Simulation summary

According to hybrid DFT (HSE06), Pu$_{4}$KCl$_{12}$ (Im$\bar{3}$) has a calculated bandgap of 0.00 eV.
At the DFT (r2SCAN) level, MnSm$_{2}$LiS$_{5}$ (Cmc2$_{1}$) (remark: 4f levels left out) shows an energy above hull (E$_{hull}$) of 0.0 meV/atom, a density of 4.93 g/cm^3 and a M$_{tot}$ (excl. 4f) of 0.00 μB per formula unit.
According to DD-RSH-CAM, $\mathrm{Sb_{Ge}}$ in Li$_{2}$GeO$_{3}$ (lithium metagermanate) (Cmc2$_{1}$) has a transition level ε(+/−) measured from the VBM of 5.41 eV and a transition level ε(+/−) measured down from the CBM of 2.68 eV.
According to r2SCAN+rVV10, In(HF2)F2 (C2/c) has an energy above hull (E$_{hull}$) of 68 meV/atom, a cohesion energy of 3.81 eV atom⁻¹ and a density of 4.59 g/cm^3.
According to DFT (r2SCAN), NiCoHf$_{4}$P$_{2}$ (Pm) (remark: metallic, and in good metals electrons carry most of the heat) has a ratio of bulk modulus to shear modulus of 1.68, a longitudinal acoustic velocity of 5.14 km/s, a shear sound velocity of 2.96 km/s, an average sound velocity of 3.29 km/s, a T$_{Debye}$ of 388 K and a theoretical minimum κ$_{L}$ of 0.97 W m⁻¹ K⁻¹.
According to r2SCAN with HSE06 band edges, $\mathrm{Eu_{Ca}}$ in MgCa$_{2}$Li$_{4}$Si$_{2}$N$_{6}$ (C2/m) (in the growth that favours it most) has a formation energy at the VBM for charge state +2 of -1.11 eV, a formation energy at the VBM for charge state +1 of -1.50 eV, a formation energy at the VBM for charge state 0 of 0.55 eV and a formation energy at the VBM for charge state -1 of 4.98 eV.
At the DFT (r2SCAN) level, Ir$_{2}$Ni$_{8}$Ge (C2/m) shows an average Bader volume of Ni of 10.3 Å³, an average Bader volume of Ir of 15.5 Å³ and an average Bader volume of Ge of 12.7 Å³.
According to HSE06+SOC, holes in Ga$_{2}$Zn$_{3}$CdAg$_{2}$S$_{8}$ (P1) has a peak τ-scaled power factor σS²/τ at 300 K under the constraint abs(S) ≥ 100 μV K⁻¹ of 8.9 ×10¹⁰ W/(m K² s).